Task: estimate the r2SCAN result for cubic CsBH4 in F-43m.
Answer: cell volume V (Z = 4) 394.8 Å³

Task: estimate the PBEsol result for cubic Sr2ReCdO6 in Fm-3m.
Answer: unit-cell volume 546.2 Å³ and number of atoms in the cell 40